DFT results

Crystal, Symmetry, Method, Remark, Result
Rb2ClI, P4/mmm, PBEsol, -, unit cell volume 141.0 Å³; number of formula units Z 1; volume per atom 35.26 Å³
HgO, I4/mmm, r2SCAN, -, unit cell volume 57.95 Å³; number of atoms in the cell 4
ScIr4Ga3, P4/mmm, r2SCAN, -, unit cell volume (8 atoms) 115.5 Å³
Cs2PdBi2, Cmcm, PET-OMat-S (machine-learned potential), -, unit cell volume 869.2 Å³; number of atoms in the cell 20; volume per atom 43.46 Å³
Y2Ni6AlTl3, C2/m, PBEsol, -, unit cell volume (24 atoms) 401.3 Å³
Ba9O8, I4/mmm, r2SCAN+rVV10, -, unit cell volume (Z = 2) 761.6 Å³
Li6SbO5I, F-43m, SevenNet-l3i5 (machine-learned potential), -, unit cell volume 699.2 Å³; number of formula units Z 4
MnVO4, Pmn2_1, PBE, -, unit cell volume (12 atoms) 127.6 Å³
MgMnRu2, R-3m, r2SCAN, -, "unit cell volume (hexagonal axes, 12 atoms) 165.6 Å³"
YTi2S4I, P4/mmm, MACE-MPA-0 (machine-learned potential), doubtful: it relaxed to a cell whose proportions differ from the given one's by over 8%, unit cell volume 217.9 Å³; number of formula units Z 1
ordered InSe0.25S0.75, R3m, r2SCAN+rVV10, -, "unit cell volume (hexagonal axes, 48 atoms) 1303 Å³"
Ta5Rh4Pd, P4/mmm, MACE-MPA-0 (machine-learned potential), -, unit cell volume 160.5 Å³; number of atoms in the cell 10; volume per atom 16.05 Å³
Ba6CuAu, P-31c, r2SCAN, -, unit cell volume (Z = 2) 852.0 Å³; volume per atom 53.25 Å³
Tl2Hg2CdSe4, C2/m, r2SCAN+rVV10, -, unit cell volume 1038 Å³; number of formula units Z 4
GeSi5, C222, GFN1-xTB (tight binding), -, unit cell volume (24 atoms) 536.9 Å³; volume per atom 22.37 Å³
CuGa2RhS5, P2_1/m, r2SCAN, -, unit cell volume 345.8 Å³; number of formula units Z 2
Mg2PtPd, Fm-3m, PET-OMat-S (machine-learned potential), -, unit cell volume (16 atoms) 256.6 Å³
rock-salt ZrN, Fm-3m, PBE, -, unit cell volume 96.34 Å³; number of formula units Z 4
Ti4CuRh, P4/mmm, SevenNet-0 (machine-learned potential), -, unit cell volume (6 atoms) 93.85 Å³
WMoIrCo2Cu3, Pm, r2SCAN, -, unit cell volume (Z = 1) 101.1 Å³; volume per atom 12.63 Å³
Cu3SbTe4, Pm-3m, PET-OMat-S (machine-learned potential), -, unit cell volume 190.6 Å³; number of formula units Z 1; volume per atom 23.82 Å³
Er2CuGe4O12, P-1, PBE, -, unit cell volume 257.1 Å³; number of atoms in the cell 19
ZrNi4Cu, F-43m, r2SCAN, -, unit cell volume 296.4 Å³; number of formula units Z 4
InAlPAs, R3m, N12, -, unit cell volume (hexagonal axes) 283.0 Å³; number of formula units Z 3
Ru2RhNiAl4, Pmm2, r2SCAN, -, unit cell volume 103.2 Å³; number of formula units Z 1
Y2Pd2Ge, C2/c, r2SCAN, -, unit cell volume (20 atoms) 405.4 Å³
Sr2MgH6, P-3m1, r2SCANh, -, unit cell volume 108.3 Å³; number of formula units Z 1; volume per atom 12.03 Å³
ordered Hf0.5Zr0.5O2, P-4m2, r2SCAN+rVV10, -, unit cell volume (6 atoms) 66.54 Å³
TiSnS2Se2, P1, LDA, doubtful, unit cell volume (6 atoms) 127.7 Å³; volume per atom 21.28 Å³
MnZn4S5, P3m1, PBE, -, unit cell volume (Z = 2) 410.3 Å³
Zn3SnS2Se2, Cmmm, HSE06, -, unit cell volume 314.3 Å³; number of atoms in the cell 16; volume per atom 19.64 Å³
MgCuAgI4, C2, PBEsol, -, unit cell volume (14 atoms) 469.8 Å³